Calculated properties

Formula, Space group, System, Functional, Remark, "b-axis lattice thermal conductivity at room temperature (BTE, r2SCAN) with the atomic mass of one element changed [W m⁻¹ K⁻¹]", c-axis lattice thermal conductivity at room temperature from the Boltzmann transport equation in r2SCAN with the atomic mass of one element altered [W m⁻¹ K⁻¹]
Gd6WO12, R-3, "temperature: 300, mass of: W, mass: 127.6", "Boltzmann equation in r²SCAN, with W's mass set to 127.6", without scattering by spins, 3.59, 4.68